r²SCAN gives NaLi3TiS4 (P-43m) a splitting of the top two valence bands of 0.00 eV.

HSE06 predicts that the hydrogen interstitial adjacent to a nitrogen vacancy (H_i–V_N) in β-trisilicon tetranitride (P63/m) (remark: v_N–H_i(-4) may not be converged; at or just beyond a band edge in HSE06) has a charge-state transition level (3−/4−) referenced to the VBM of 5.90 eV and a charge-state transition level (3−/4−) under the CBM of -0.12 eV.

HSE06 gives I substituting for Se (site 1 of 7) in a sheet of In2Ga6Se7S (1 in 14) an energy of substitution of 1.87 eV.

r2SCAN+rVV10 predicts that cubic GeTe(100) on top of SrTiO3(100) has a work of separation of 0.662 J m⁻², a minimum atom–atom distance between film and substrate of 1.81 angstrom and a dipole potential step across the interface of 2.13 eV.

r²SCAN predicts that the (001) surface of β-tin difluoride (top layer F, then Sn) has a surface energy per unit area of 0.25 J m⁻².

GGA-PBEsol predicts that YLuV2O8 (I-4) (on the lattice of LuInV2O8) has a calculated band gap of 2.68 eV.

GGA-PBEsol gives tetragonal NaCu2VSe4 (P-42m) a lowest optical-branch frequency at the BZ center (negative for an imaginary mode) of 57.96 cm⁻¹.

PET-OMat-S (machine-learned potential) predicts that orthorhombic BaLa2Zn2 (Cmmm) has a lowest optical-branch frequency at the BZ center (negative for an imaginary mode) of 25.99 cm⁻¹.

r2SCAN+U predicts that MnIrAsO6 (P-31c) has a 3d orbital population per Mn atom (occupied states) of 5.1, an EF-referenced center of mass of the occupied Mn 3d partial DOS of -3.08 eV, a 5d orbital population per Ir atom (occupied states) of 6.5, an EF-referenced center of mass of the occupied Ir 5d partial DOS of -4.21 eV, a 4s orbital population per As atom (occupied states) of 0.7 and an EF-referenced center of mass of the occupied As 4s partial DOS of -10.36 eV.

r²SCAN predicts that hexagonal Cu4AuZn (P6/mmm) has a L* (CIELAB colour) of 86, a CIE 1976 a* coordinate of 5, a yellowness (b*) of 12 and a chroma C* of 13.

r²SCAN gives Co2CdGe2 (P-3m1) (remark: without LO-TO splitting) a top zone-centre optical mode of 314 cm⁻¹.

r²SCAN gives cubic MgRhCuAg (F-43m) a density of states at the Fermi energy of 0.23 per eV per atom.

r2SCAN+rVV10 predicts that rhombohedral In3Se (R-3m) has a real part of the dielectric function at 633 nm of -9.3 and an ε2 at 633 nm of 26.

GGA-PBEsol gives BaSrTl2I6 (R3) an average volume per atom of 47.5 Å³ per atom.

r²SCAN predicts that hexagonal Y3Mg3Zn2Ga (P-62m) has an average volume per atom of 22.7 Å³ per atom.

SG4 gives Y2Si2CN6 (Immm) (remark: doubtful) an average ε∞ of 5.553 and a long-wavelength refractive index n∞ averaged over polarisation directions of 2.356.

r2SCAN+rVV10 with HSE06 band edges gives the SiO2(001) [I-42d]/Ca4Bi2O(001) heterojunction a VBM of SiO2 relative to Ca4Bi2O of -5.69 eV and a CBM of SiO2 relative to Ca4Bi2O of 1.21 eV.

r2SCAN+U gives triclinic Li2FeIn(P2O7)2 (P1) a mh at 4° to [100] of 11 m_e and an effective mass of holes at 15° to the ac-plane normal of 49 m_e.

r2SCAN with HSE06 band edges predicts that a zinc vacancy (V_Zn) in spinel zinc gallium oxide has a number of unpaired electrons (q = -1) of 1 and a number of unpaired electrons (q = -2) of 0.00.

r²SCAN gives Ba2Pb2YCu3O8 (P2221) a c-axis electron effective mass of 0.67 m_e, an a-axis electron effective mass of 0.68 m_e and a me*[010] of 5.3 m_e.

r2SCAN+U gives monoclinic MgMnSi2O6 (C2/c) a √⟨u²⟩ per Cartesian component for Mg at 0 K of 0.054 angstrom, a √⟨u²⟩ per Cartesian component for Mn at 0 K of 0.043 angstrom, a √⟨u²⟩ per Cartesian component for Si at 0 K of 0.041 angstrom and a √⟨u²⟩ per Cartesian component for O at 0 K of 0.057 angstrom.

r²SCAN predicts that orthorhombic CoRuNi2 (Pmm2) (P4mm site ordering) (remark: doubtful: it includes the strain energy of another functional's geometry) has a ΔE vs. Pmm2 order of 8.073 meV per atom.

r²SCAN gives cubic K2UZrO6 (Fm-3m) a calculated Eg (direct) of 2.33 eV and a calculated electronic band gap Eg with SOC included of 2.03 eV.

r2SCAN+U gives BiCoO3 (Pnma) a mh* along b of 0.81 m_e, a hole effective mass along the c axis of 2.2 m_e and a hole effective mass along the a axis of 2.9 m_e.

r2SCAN+U+rVV10 shifted to the HSE06 gap gives monoclinic NaPb2CrCl8 (P2/m) an energy at which direct absorption first reaches 1 per micrometre of 3.21 eV, a calculated onset energy in excess of the band gap Eg of 0.23 eV, an energy at which direct absorption first reaches 10 per micrometre of 3.39 eV, an α_dir(589 nm) of 0.00 per μm and a photovoltaic efficiency limit of a 0.5 μm film from direct optical transitions of 2.9 %.

r²SCAN gives monoclinic Y2GaSn (P21/m) an elastic stiffness C11 of 149 GPa, an elastic stiffness C12 of 31.4 GPa, an elastic stiffness C13 of 41.1 GPa, an elastic stiffness C22 of 138 GPa, an elastic stiffness C23 of 47.3 GPa and an elastic stiffness C33 of 124 GPa.

r2SCAN+SOC predicts that conduction electrons in monoclinic Y2MoO6 (remark: The electrons are so heavy that they may hop rather than move in bands, which the calculation assumes) has a Seebeck coefficient (1e+18 cm⁻³ doping, 300 K) of -768 uV/K, a Seebeck coefficient (1e+19 cm⁻³ doping, 300 K) of -569 uV/K, a Seebeck coefficient (1e+20 cm⁻³ doping, 300 K) of -371 uV/K and a Seebeck coefficient (1e+21 cm⁻³ doping, 300 K) of -171 uV/K.

r²SCAN predicts that monoclinic MgNi4O5(O2)2 (P2/c) has a hull distance of 272 meV per atom, a cohesive energy of 4.22 eV per atom and a density ρ of 3.93 g/cm^3.

PET-MAD-S 1.6 (machine-learned potential) gives tetragonal Sc2Cu2Ga (P4/mbm) an average volume per atom of 16.8 Å³ per atom.

In the lab, SrSiO3 (C2/c) shows a density of 3.65 g/cm³ (monoclinic). r²SCAN predicts that alpha-SrSiO3 (C2/c) has a hull distance of 0.0 meV per atom, a cohesive energy of 6.27 eV per atom and a density ρ of 3.65 g/cm^3.

Experimentally, Na2Cu(CO3)2·3H2O (P21/c) has a density of 2.27 g/cm³ (chalconatronite, measured specific gravity). r2SCAN+U+rVV10 predicts that monoclinic Na2Cu(CO3)2·3H2O (P21/c) has a hull distance of 8 meV per atom and a density ρ of 2.41 g/cm^3.

r²SCAN predicts that hexagonal YZrFe8B2 (P6/mmm) has a L* (CIELAB colour) of 80, a CIE 1976 a* coordinate of 2, a yellowness (b*) of 2 and a chroma C* of 3.